Compound & Symmetry & Method & Calculated E_g (one spin channel) [eV] \\
\hline
orthorhombic CuRb₂Br₃Cl & Immm & hybrid DFT (HSE06) & 4.10 \\
triclinic silver vanadium oxide (AgV₆O₁₅) & P1̄ & hybrid DFT (HSE06) & 2.91 \\
tetragonal lithium magnesium cadmium fluoride (LiMgCdF₆) & P4₂nm & hybrid DFT (HSE06) & 7.95 \\
monoclinic BaCoFeCmO₆ & Cm & hybrid DFT (HSE06) & 2.02 \\